crystal; symmetry; method; remark; result
Co2 Pd1; P-3m1; MACE-MPA-0 (machine-learned potential); -; "unit-cell volume 37.96 Å³; number of formula units Z 1"
Co1 Cr4 Cu1 O8; F-43m; MACE-MPA-0 (machine-learned potential); not the ground state; cell volume (Z = 4) 601.9 Å³
Heusler HfNi2Ga; -; r2SCAN meta-GGA; -; "volume of the conventional unit cell 217.6 Å³; number of formula units Z 4"
CrMoNi8; P4/m; r2SCAN meta-GGA; -; "conventional cell volume 109.1 Å³; number of formula units Z 1"
Au1 Ga2 Sn1 Sr1; Imm2; BLYP; -; "unit-cell volume 261.5 Å³; number of formula units Z 2"
GeCO4; I-4; MACE-MPA-0 (machine-learned potential); -; "unit cell volume 141.1 Å³; number of formula units Z 2"
In1 Pd2 Pt1; P4/mmm; DFT (PBEsol); -; cell volume (4 atoms) 62.90 Å³
Al2 Au8 Si1; Immm; r2SCAN meta-GGA; -; "unit cell volume 379.3 Å³; number of atoms in the cell 22"
Ge1 Mg3 S4; Pmmn; HSE06 hybrid DFT; -; "conventional cell volume 351.2 Å³; number of atoms in the cell 16; volume per atom 21.95 Å³"
CdSi12O24; Pm; r2SCAN meta-GGA; -; conventional cell volume (Z = 1) 593.1 Å³
La1 O8 V2 Y1; I-4; SOGGA; -; cell volume V (Z = 2) 295.7 Å³
Ni2 Ru1 Si5 Ti2; P4/mmm; r2SCAN meta-GGA; -; "unit cell volume 126.9 Å³; number of formula units Z 1; volume per atom 12.69 Å³"
Ba1 Ir1 O4 Sr1; I4mm; SevenNet-l3i5 (machine-learned potential); -; "cell volume V 211.8 Å³; number of atoms in the cell 14"
In2 Ni5 Sn1; Cmmm; PET-OMat-S (machine-learned potential); -; "unit cell volume 230.3 Å³; number of formula units Z 2"
LiYZnAs2; P3m1; r²SCAN+rVV10; -; "unit cell volume 99.80 Å³; number of atoms in the cell 5"
Ru2 Si1; Pnma; DFT (PBEsol); -; unit cell volume (12 atoms) 154.3 Å³